Calculated properties

DFT (r2SCAN) gives TaNb3N4 (space group P-6m2) a conventional cell volume (8 atoms) of 86.72 Å³.
SevenNet-l3i5 (machine-learned potential) gives vacancy-ordered double perovskite Cs2GeCl6 (space group Fm-3m) a conventional cell volume (Z = 4) of 1186 Å³.
MACE-MPA-0 (machine-learned potential) predicts that tetragonal Al2Ni3AuTi2 (space group P-4m2) has a conventional cell volume (8 atoms) of 109.6 Å³.
MS-PBEl gives MgZr3Pt2 (space group P4/mmm) a conventional cell volume (6 atoms) of 116.0 Å³ and a volume per atom of 19.33 Å³.
HSEsol predicts that cubic Sr2NaO6I (space group Fm-3m) has a conventional cell volume (Z = 4) of 518.6 Å³.
GFN1-xTB (tight binding) predicts that hexagonal-diamond Ge has a conventional cell volume of 97.39 Å³, a number of atoms in the cell of 4 and a volume per atom of 24.35 Å³.
DFT (r2SCAN) gives tetragonal SnIn2MgN4 (space group I-42m) a conventional cell volume of 236.3 Å³ and a number of atoms in the cell of 16.
DFT (r2SCAN) predicts that tetragonal CuCoGe (space group P4/nmm) has a conventional cell volume (6 atoms) of 77.04 Å³.
DFT (r2SCAN) gives Mg2PtGe2 (space group C2/m) a conventional cell volume of 363.8 Å³ and a number of atoms in the cell of 20.
DFT (r2SCAN) gives rhombohedral Sn3GeC2Pb2 (space group R3m) a conventional cell volume (hexagonal axes) of 585.5 Å³ and a number of formula units Z of 3.
DFT (r2SCAN) predicts that LiScO2 (space group P41212) has a conventional cell volume (16 atoms) of 206.2 Å³.
rev-vdW-DF2 gives trigonal TaHf2C3 (space group P-3m1) a conventional cell volume (6 atoms) of 71.35 Å³.
DFT-PBEsol predicts that TaNbPt2Pd8 (space group C2/m) has a conventional cell volume of 359.0 Å³ and a number of formula units Z of 2.
PET-OMAD-S (machine-learned potential) predicts that orthorhombic CdSe (space group Cmc2_1) has a conventional cell volume of 225.3 Å³, a number of formula units Z of 4 and a volume per atom of 28.16 Å³.
DFT-PBEsol gives palmierite-type V2Sr3O8 a conventional cell volume (hexagonal axes) of 541.0 Å³ and a number of atoms in the cell of 39.
DFT (r2SCAN) gives trigonal Mg7LaKAs6 (space group P312) a conventional cell volume (15 atoms) of 358.1 Å³.
r²SCAN+rVV10 gives tetragonal MnFr2I2Cl4 (space group I4/mmm) a conventional cell volume of 592.7 Å³ and a number of formula units Z of 2.
Stillinger-Weber (force field) predicts that Cd2HgTe3 (space group P3m1) has a conventional cell volume of 203.3 Å³, a number of formula units Z of 1 and a volume per atom of 33.88 Å³.
BLYP gives VB3 (space group R-3m) a conventional cell volume (hexagonal axes) of 211.2 Å³, a number of atoms in the cell of 24 and a volume per atom of 8.801 Å³.
hybrid DFT (HSE06) gives monoclinic BeSiN2 (space group Cm) a conventional cell volume (24 atoms) of 199.7 Å³ and a volume per atom of 8.320 Å³.
MACE-MPA-0 (machine-learned potential) predicts that trigonal Y2BaS3 (space group P-3m1) has a conventional cell volume (6 atoms) of 148.3 Å³.
r²SCAN+rVV10 gives triclinic TiZr3Sr4O12 (space group P-1) a conventional cell volume (20 atoms) of 266.0 Å³ and a volume per atom of 13.30 Å³.
r²SCAN+U gives orthorhombic CeSrO2Br (space group Cmc2_1) a conventional cell volume of 450.4 Å³ and a number of atoms in the cell of 20.
DFT-PBEsol gives trigonal Cd2SeTe (space group P3m1) a conventional cell volume of 124.7 Å³ and a number of formula units Z of 1.
DFT (r2SCAN) gives monoclinic Ga2InP3 (space group C2/m) a conventional cell volume of 529.2 Å³ and a number of atoms in the cell of 24.
TM predicts that tetragonal In2AlMg (space group I-4m2) has a conventional cell volume of 170.3 Å³ and a number of atoms in the cell of 8.
PBE0 gives Bi3FeMo2O12 (space group C2/c) a conventional cell volume of 1004 Å³, a number of formula units Z of 4 and a volume per atom of 13.94 Å³.
r²SCAN+rVV10 gives NiCuAl2 (space group R3m) a conventional cell volume (hexagonal axes, 12 atoms) of 155.5 Å³.
DFT (r2SCAN) predicts that SnAl2O4 (space group Ama2) has a conventional cell volume (28 atoms) of 393.2 Å³.
SevenNet-0 (machine-learned potential) predicts that Mg2CaBN3 (space group P63/mmc) has a conventional cell volume of 201.2 Å³, a number of formula units Z of 2 and a volume per atom of 14.37 Å³.
PET-OMat-S (machine-learned potential) predicts that orthorhombic AlBN2 (space group Pmn2_1) has a conventional cell volume (Z = 2) of 65.13 Å³ and a volume per atom of 8.142 Å³.
r²SCAN+D3(BJ) predicts that orthorhombic Mo2WTaS8 (space group Imm2) has a conventional cell volume (Z = 2) of 437.5 Å³.